Computed values

When Ni5Co [Cmmm, No. 65] is calculated with rMS-RPBEl, the magnetic moment is 5.19 μB/formula unit.
We ran DFT-r2SCAN on Au5Cu9 [C2/m, No. 12] and found that its magnetic moment is 0.00 μB per formula unit.
When Ni5Pt2Co [I4/mmm, No. 139] is calculated with WC, the magnetic moment per formula unit is 5.63 μB.
We ran DFT-r2SCAN on rubidium hexafluorohafnate [C2/m, No. 12] and found that its magnetic moment per formula unit is 0.00 μB.
We ran DFT-PBEsol on La3Mn2N5 [Immm] (remark: not the ground state) and found that its net magnetic moment is 3.87 μB/formula unit.
When corundum-type V2O3 [R-3c] is calculated with rev-vdW-DF2 (remark: in its own antiferromagnetic order), the net moment per formula unit is 0.00 μB.
We ran r2SCAN+U on Mg2MnO4 [Cmmm] and found that its total spin moment is 0.00 μB per formula unit.
When NbCo2Sn [Fm-3m] is calculated with SCAN, the magnetic moment is 2.99 μB/formula unit.